Compound	Space group	Theory	Volume per atom [A^3/atom]
TiTa<sub>2</sub>Mo	P4/mmm, No. 123	r²SCAN	17